DFT results

Ca1 Cl1 N1 Sr1 (space group R-3m, No. 166)
functional: r²SCAN
lowest optical phonon frequency at Γ (imaginary shown as negative): 54.56 cm-1
mean electronic dielectric constant ε∞: 4.312
isotropically averaged refractive index n(λ → ∞): 2.077
refractive index difference ne − no: -0.090

Au2 Cu2 Mg2 Sc1 Zr1 (space group P-4m2, No. 115)
functional: PET-OMat-S (machine-learned potential)
lowest optical phonon frequency at Γ (imaginary shown as negative): 34.08 cm-1

zirconium trisulfide (space group P21/m, No. 11), ε_[100] = +2%, uniaxial
functional: PET-OMat-S+D3(BJ) (machine-learned potential)
lowest optical phonon frequency at Γ (imaginary shown as negative): 74.22 cm-1

TiNbMoIr (space group F-43m)
functional: BEEF-vdW
lowest optical phonon frequency at Γ (imaginary shown as negative): 174.4 cm-1